orthorhombic Mg<sub>4</sub>Pd<sub>5</sub>Be (space group Cmmm)
functional: r²SCAN
unit-cell volume: 296.2 Å³
number of formula units Z: 2

SrMg2Pb2 (space group I4/mmm)
functional: HSE06
unit-cell volume (10 atoms): 308.1 Å³
volume per atom: 30.81 Å³

triclinic Ba<sub>13</sub>Nb<sub>14</sub>O<sub>42</sub> (space group P-1)
functional: r²SCAN
unit cell volume (69 atoms): 955.0 Å³

hexagonal CsPbSb (space group P6<sub>3</sub>mc)
functional: vdW-DF-C09
volume of the conventional unit cell: 251.4 Å³
number of atoms in the cell: 6

hexagonal TiAuZn<sub>4</sub> (space group P6/mmm)
functional: r²SCAN
cell volume V: 89.82 Å³
number of formula units Z: 1

tetragonal Au<sub>4</sub>Ag<sub>4</sub>Sn (space group I4/mmm)
functional: r²SCAN
volume of the unit cell: 324.7 Å³
number of formula units Z: 2

monoclinic Cs<sub>3</sub>Na<sub>2</sub>Sb<sub>4</sub> (space group C2/m)
functional: r2SCAN+rVV10
cell volume (Z = 2): 744.8 Å³

Cu3Au-type Pt<sub>3</sub>Mn
functional: GGA-PBE
cell volume (Z = 1): 60.53 Å³